Calculated properties

Calculations on a 2D slab of WMo4S10 (Cm) (1 layer) with r²SCAN+D3(BJ) yield a mean distance to the nearest neighbour of 2.401 Å, a height between the outermost atoms of 3.116 Å, a lattice constant a of 3.172 Å and a lattice constant b of 27.47 Å.

With HSE06, we obtain for La4Bi2AsP (P2/m) a theoretical band gap of 0.0 eV.

Calculations on CaAg11Al (C2/m) with r²SCAN yield a quadrupole coupling size (Al) of 6.55 MHz and a highest NQR line (Al) of 1.94 MHz.

With r²SCAN+rVV10 with HSE06 band edges, we obtain for a H interstitial in KInBr3 (P-3) a unpaired electrons (charge +1) of 0.00, a unpaired electrons (charge 0) of 1 and a unpaired electrons (charge -1) of 0.00.

With r²SCAN with HSE06 band edges, we obtain for a S vacancy defect in Cu2HgSiTeS3 (Cm) (site 2a at 0.89 0 0.73, in the growth that favours it most) a formation energy with Fermi level at valence band top (charge 0) of 0.60 eV, a formation energy with Fermi level at valence band top (charge -1) of 1.82 eV and a formation energy with Fermi level at valence band top (charge -2) of 3.25 eV.

With HSE06, we obtain for Sc on the C site in 4H-SiC (site 2b at 1/3 2/3 0.44) (remark: further charges may be stable) a transition level above valence band (+3/+2) of 0.51 eV, a transition level below conduction band (+3/+2) of 2.63 eV, a transition level above valence band (+2/+1) of 0.98 eV, a transition level below conduction band (+2/+1) of 2.16 eV, a transition level above valence band (+1/0) of 2.75 eV and a transition level below conduction band (+1/0) of 0.40 eV.

Calculations on CaF2 (Fm-3m) (at 600 K) with r²SCAN yield a median free path (heat carriers) of 3.9 nm, a median speed (heat carriers) of 3.6 km/s and a median lifetime (heat carriers) of 0.96 ps.

With r²SCAN, we obtain for Pd2BiSb (P-6m2) a states at the Fermi level per eV per atom of its element (Pd 4d) of 0.25, a states at the Fermi level per eV per atom of its element (Bi 6s) of 0.066, a states at the Fermi level per eV per atom of its element (Bi 6p) of 0.45, a states at the Fermi level per eV per atom of its element (Sb 5s) of 0.098 and a states at the Fermi level per eV per atom of its element (Sb 5p) of 0.52.

With r²SCAN, we obtain for MgRhPdSb (F-43m) an electrons per atom (filled shells, Rh 4d) of 8.8, a band centre from the Fermi level (filled shells, Rh 4d) of -2.39 eV, an electrons per atom (filled shells, Pd 4d) of 9.5, a band centre from the Fermi level (filled shells, Pd 4d) of -3.64 eV, an electrons per atom (filled shells, Sb 5s) of 1.6 and a band centre from the Fermi level (filled shells, Sb 5s) of -10.74 eV.

With r²SCAN, we obtain for LiTlP2O7 (P21) a hole mass (at 3° from a) of 2.0 m_e and a hole mass (along b) of 23 m_e.

Calculations on Li on Mg's site in MgSO4·H2O (C2/c) (in the growth that favours it most) with r²SCAN with HSE06 band edges (remark: further charges may be stable) yield a formation energy with Fermi level in mid gap of -0.79 eV.

With r²SCAN+rVV10, we obtain for In3Bi2 (C2/c) an interband ε2 (3 eV) of 15 and an interband ε2 (5 eV) of 4.0.

Calculations on 1L-PdS2/1L-InSe with r²SCAN+rVV10 yield a binding energy of 13.34 meV/Å², a spacing of 3.316 Å and an interface dipole of -0.001 eV.

Calculations on Ba6SnNb4O18 (R-3m) (at 300 K) with r²SCAN yield a frequency below which heat is carried in 100 nm grains (50%) of 63 cm-1 and a frequency below which heat is carried in 100 nm grains (90%) of 306 cm-1.

Calculations on the (001) surface of Ba(NH3)(BH4)2 (Pnma) (ending in H over 2 H) with r²SCAN yield a filled surface states above valence top of 0.21 eV, an empty surface states below conduction bottom of 0.29 eV and a tensile surface stress averaged over directions of 0.1 N/m.

With PBEsol+DMFT, we obtain for La2Cr2C3 (C2/m) a largest lasting moment of a d shell in the paramagnet of 0.175 μB, a largest instantaneous moment of a d shell of 1.873 μB and a mass enhancement of the quasiparticles of 1.136.

With r²SCAN, we obtain for NiPt5GaAl (P4/mmm) a magnetic moment of 0.0 μB per atom.

Calculations on K3PO4 (Pnma) with r²SCAN (remark: without LO-TO splitting) yield a highest zone-center phonon of 1050 cm⁻¹.

Calculations on C14H10 (P21) with N12-SX yield a theoretical smallest direct gap of 3.661 eV.

Calculations on La7Rh4Ir (Cm) with r²SCAN yield a bulk modulus of 59 GPa.

With r²SCAN, we obtain for Y6CAs2 (P21/c) a magnetisation of 0.10 T and a spin polarisation at Fermi level of 45 %.

With r²SCAN+U, we obtain for perovskite LuCrO3 (at 300 K) a lattice thermal conductivity (a) of 8.9 W/(m K), a lattice thermal conductivity (b) of 7.3 W/(m K) and a lattice thermal conductivity (c) of 8.0 W/(m K).

Calculations on CaPd4In6 (I-42m) with r²SCAN yield a unscreened plasma energy of free electrons of 3.74 eV, a least unscreened plasma energy over polarisations of 3.58 eV, a lowest plasmon of 11.12 eV, a sunlight absorbed by an opaque piece of 41 %, a daylight through a 10 nm film of 20 % and a width of hyperbolic range of 0.00 eV.

Calculations on Pt2GeSi2 (P21/m) with r²SCAN yield a volume of 17 Å³ per atom.

Calculations on HfFe4Cu (F-43m) with GGA-PBEsol yield an elastic constant C44 of 112.3 GPa, a largest spin moment on one atom of 1.593 μB, a Poisson's ratio (Hill average) of 0.276, a longitudinal speed of sound in a polycrystal of 5.530 km/s, a transverse speed of sound in a polycrystal of 3.077 km/s and an elastic Debye temperature of 441.4 K.

With r²SCAN+rVV10, we obtain for FeTa2S6 (Cm) (at 600 K) a lattice thermal conductivity of 10 W/(m K), an isotopically pure lattice thermal conductivity of 11 W/(m K), a lattice thermal conductivity in 100 nm grains of 5.6 W/(m K), a lattice thermal diffusivity of 4.8 mm²/s, an isochoric heat capacity of 2.17 MJ/(m³ K) and a heat capacity weighted anharmonic linewidth percent of frequency of 1.2.

With r²SCAN, we obtain for YRu4Sn6 (101) (I-42m) (half a layer of YSn termination above Sn) a tensile surface stress averaged over directions of 0.7 N/m.

With r²SCAN, we obtain for MgCdMn4S2Se4 (P1) (remark: not the ground state) a hole mass (harmonic mean over directions) of 0.371 m_e and a largest spin moment on one atom of 4.468 μB.

Calculations on NaICl6 (R-3) with PET-MAD-S 1.6+D3(BJ) (machine-learned potential) yield a volume of 27 Å³ per atom.

Calculations on cubic CsSnCl3 with BLYP yield a formation energy of -1.5 eV per atom.

Calculations on TlBa2NbO6 (I4/m) with r²SCAN yield an energy above hull of 0.0 meV/atom, a cohesive energy of 5.57 eV/atom, a density of 7.42 g/cm³ and a formation energy with spin-orbit coupling of -2.595 eV/atom.

With GGA-PBEsol, we obtain for MgYInCu (F-43m) a lowest optical phonon at the zone centre (negative if imaginary) of 82.12 cm⁻¹, an electron-phonon coupling constant λ of 0.383 and an electrons' mean free path at 300 K of 8.402 nm.